Calculated properties

r²SCAN predicts that HfCoSi3 (Cmmm, no. 65) has a unscreened plasma energy of free electrons of 3.79 eV, a least unscreened plasma energy over polarisations of 2.19 eV, a lowest plasmon of 19.78 eV, a sunlight absorbed by an opaque piece of 48 %, a daylight through a 10 nm film of 23 % and a width of hyperbolic range of 0.00 eV. r²SCAN with HSE06 band edges predicts that the V_Ge defect in ternary skutterudite Ge3Ir2S3 (R-3, no. 148) (Wyckoff site 18f, x = 0.02, y = 0.18, z = 0.34, optimal growth conditions for forming this defect) has a formation energy with Fermi level at valence band top (charge +1) of 3.35 eV, a formation energy with Fermi level at valence band top (charge 0) of 2.90 eV, a formation energy with Fermi level at valence band top (charge -1) of 3.14 eV, a formation energy with Fermi level at valence band top (charge -2) of 3.80 eV, a formation energy with Fermi level at valence band top (charge -3) of 5.06 eV and a formation energy with Fermi level at valence band top (charge -4) of 6.68 eV. r²SCAN predicts that Ru2O3F3 (R-3, no. 148) (remark: may be too low, without LO-TO splitting) has a highest phonon frequency of 793 cm-1. HSE predicts that the Li_Cd defect in CdSbS2Cl (Pnma, no. 62) has a transition level above valence band (0/-1) of 0.05 eV and a transition level below conduction band (0/-1) of 2.36 eV.